Simulation summary

## AgCo4Ti5 (P4/mmm)
r²SCAN results
unit cell volume (Z = 1): 141.2 Å³